First-principles data

Within r2SCAN meta-GGA, Ge(PO4)F (space group Pnma) is found to have a rms displacement at 298 K (Ge, a) of 0.059 Å, a rms displacement at 298 K (Ge, b) of 0.057 Å, a rms displacement at 298 K (Ge, c) of 0.066 Å, a rms displacement at 298 K (P, a) of 0.066 Å, a rms displacement at 298 K (P, b) of 0.054 Å and a rms displacement at 298 K (P, c) of 0.060 Å.